First-principles data

- Sr4Hf3O10 (space group I4/mmm): DFT-PBE unit-cell volume (34 atoms) 503.8 Å³, volume per atom 14.82 Å³
- MgZnS2 (space group P4/mmm): optB88-vdW unit cell volume 68.76 Å³, number of formula units Z 1
- HfCuGa (space group Immm): DFT-r2SCAN volume of the unit cell 192.3 Å³, number of formula units Z 4
- Bi4O3(BO3)2 (space group P2_1/c): r2SCAN+rVV10 unit cell volume (Z = 4) 804.0 Å³
- Pt4BiSb3Se4 (space group Cm): DFT-PBEsol unit cell volume 536.7 Å³, number of atoms in the cell 24
- K3Cu3As2 (space group R-3m): TM conventional cell volume (hexagonal axes, 24 atoms) 557.7 Å³
- InAl2N3 (space group Cc): DFT-r2SCAN volume of the unit cell (24 atoms) 285.8 Å³
- Ga5N2PAs2 (space group R3m): HSE03 volume of the unit cell (hexagonal axes, 30 atoms) 526.6 Å³
- rock-salt SnSe (space group Fm-3m): DFT (LDA) unit cell volume (Z = 4) 211.0 Å³
- Ag2In2Sb (space group P-3m1): MACE-MPA-0 (machine-learned potential) unit-cell volume (Z = 1) 125.7 Å³
- SrLa2Ga2O7 (space group Ama2): DFT-r2SCAN unit cell volume 610.1 Å³, number of formula units Z 4
- TlAlO3 (space group Pnma): r2SCAN+rVV10 unit cell volume 205.0 Å³, number of atoms in the cell 20
- MnNi2Ga3 (space group P4/mmm): DFT-r2SCAN unit cell volume (6 atoms) 75.81 Å³
- YV8Ni4 (space group I4/mmm): DFT-PBE volume of the unit cell 361.1 Å³, number of formula units Z 2
- MgZnO2 (space group I-42d): DFT-PBEsol cell volume (16 atoms) 189.2 Å³, volume per atom 11.83 Å³
- YZn10Al2 (space group Fmmm): DFT-r2SCAN volume of the unit cell (Z = 4) 806.0 Å³